Simulation summary

[r2SCAN+rVV10] InMnLaSe3 (space group Cmcm): Mn quadrupolar coupling constant C_Q (absolute value) = 25.5 MHz, highest ν_NQR(Mn) = 7.37 MHz, In-site V_zz = -1.80 ×10²¹ V/m², quadrupole asymmetry parameter for indium = 0.81, In quadrupolar coupling constant C_Q (absolute value) = 33.6 MHz, highest ν_NQR(In) = 5.29 MHz
[r2SCAN] Zr3Ge (space group P42/n), (210) surface: surface energy = 1.87 J m-2